Simulation summary

Calculations on Be2 Fe3 Si3 (P4/mmm, No. 123) with r2SCAN with spin-orbit coupling yield a signed inversion gap at the r2SCAN level (positive if normal, negative if inverted) of -0.45 eV.